{"formula": "Zr2PdPt", "sg": "Amm2, #38", "xc": "r²SCAN", "average Bader volume of Zr [Å3]": 14.0, "average Bader volume of Pd [Å3]": 22.9, "average Bader volume of Pt [Å3]": 25.5}
{"formula": "La5Fe2Cu", "sg": "I4/mcm, #140", "xc": "r²SCAN", "average Bader volume of La [Å3]": 28.4, "average Bader volume of Fe [Å3]": 23.9, "average Bader volume of Cu [Å3]": 30.2}
{"formula": "LiAu2Zn2", "sg": "C2/m, #12", "xc": "r²SCAN", "average Bader volume of Li [Å3]": 3.2, "average Bader volume of Au [Å3]": 22.6, "average Bader volume of Zn [Å3]": 13.6}
{"formula": "HfNbSi2P2", "sg": "P4mm, #99", "xc": "r²SCAN", "average Bader volume of Hf [Å3]": 12.6, "average Bader volume of Nb [Å3]": 13.1, "average Bader volume of Si [Å3]": 16.1, "average Bader volume of P [Å3]": 18.8}
{"formula": "CdVCl4", "sg": "C2/m, #12", "xc": "r2SCAN+U+rVV10", "average Bader volume of Cd [Å3]": 15.7, "average Bader volume of V [Å3]": 11.5, "average Bader volume of Cl [Å3]": 28.0}
{"formula": "ScWMn4", "sg": "F-43m, #216", "xc": "r²SCAN", "average Bader volume of Sc [Å3]": 10.4, "average Bader volume of W [Å3]": 22.1, "average Bader volume of Mn [Å3]": 14.0}